Simulation summary

At the MS2 level, interstitial O in BaMg3Ga2 in C2/m shows a binding energy of one added O atom of 3.76 eV, a volume that one added O atom takes up of 10.8 Å³ and a change of the cell's net moment with one O atom added of 0.00 μB.